DFT results

Crystal & Symmetry & Theory & Remark & Result \\
\hline
rhombohedral HgAl$_{2}$Se$_{2}$ & #166 & rev-vdW-DF2 & - & unit-cell volume (hexagonal axes) 413.6 Å³; number of atoms in the cell 15; volume per atom 27.57 Å³ \\
AlB2-type LuB$_{2}$ & - & r²SCAN & - & unit cell volume 33.34 Å³; number of atoms in the cell 3; volume per atom 11.11 Å³ \\
triclinic C$_{7}$H$_{6}$N$_{4}$O & #2 & r2SCAN+D4 & - & cell volume V (Z = 2) 371.5 Å³; volume per atom 10.32 Å³ \\
SiGe2Sb4 & P21/m & MACE-MPA-0 (machine-learned potential) & doubtful: it relaxed to a cell whose proportions differ from the given one's by over 8% & volume of the conventional unit cell (Z = 2) 447.0 Å³ \\